formula & symmetry & functional & density of states at the Fermi level [per eV per atom] \\
\hline
Ce4Ni6Al23 & C2/m & r2SCAN & 0.43 \\